compound & space group & functional & result \\
\hline
Y2Pt7Ga12 & P-6, hexagonal & r2SCAN & Bader partial charge averaged over Y sites 1.83 e; Bader partial charge averaged over Pt sites -1.43 e; Bader partial charge averaged over Ga sites 0.53 e \\
Sr4Ga2Si5 & P2/m, monoclinic & r2SCAN & Bader partial charge averaged over Sr sites 1.35 e; Bader partial charge averaged over Ga sites -0.50 e; Bader partial charge averaged over Si sites -0.88 e \\
HfCu2Au8 & C2/m & r2SCAN & Bader partial charge averaged over Hf sites 1.97 e; Bader partial charge averaged over Cu sites 0.38 e; Bader partial charge averaged over Au sites -0.34 e \\
Ho6MnTe2 & P-62m, hexagonal & r²SCAN+rVV10 & Bader partial charge averaged over Ho sites 0.94 e; Bader partial charge averaged over Mn sites -2.21 e; Bader partial charge averaged over Te sites -1.71 e \\